Computed values

AlHgN3O6 (space group R3)
functional: MACE-MPA-0 (machine-learned potential)
unit cell volume (hexagonal axes, Z = 3): 809.6 Å³

Ta3Ti2W3 (space group Immm)
functional: r²SCAN
volume of the unit cell: 269.5 Å³
number of formula units Z: 2
volume per atom: 16.85 Å³

SiSn (space group I-4m2)
functional: MACE-MPA-0 (machine-learned potential)
unit cell volume: 86.80 Å³
number of formula units Z: 2
volume per atom: 21.70 Å³

Hg3TeSe2 (space group Cc)
functional: r2SCAN+rVV10
cell volume: 739.4 Å³
number of atoms in the cell: 24

TiSi5N8 (space group F-43m)
functional: GGA-PBEsol
cell volume V: 489.8 Å³
number of formula units Z: 4
volume per atom: 8.747 Å³

Ti-Ta-Ni-Al compound TiTaNi2Al4 (space group Pmm2)
functional: GGA-PBEsol
cell volume V: 113.7 Å³
number of atoms in the cell: 8
volume per atom: 14.21 Å³

quartz-type GeO2
functional: rigid-ion Morse (force field)
conventional cell volume: 149.6 Å³
number of atoms in the cell: 9

CuTeSCl (space group P2_1/c)
functional: r2SCAN+rVV10
volume of the conventional unit cell: 382.7 Å³
number of atoms in the cell: 16